| compound | symmetry | theory | result |
|---|---|---|---|
| Au4InSb3 | Cmmm | r2SCAN+rVV10 | cell volume V 362.6 Å³; number of formula units Z 2 |
| TlIn2Cl3 | Cmcm | r2SCAN+rVV10 | cell volume V (Z = 4) 686.6 Å³ |